DFT results

rev-vdW-DF2 run on trigonal ordered RuSi0.5Ge0.5 [P3m1] (remark: doubtful: it includes the strain energy of another functional's geometry) finished: ΔE vs. P-3m1 order = 8.186 meV atom⁻¹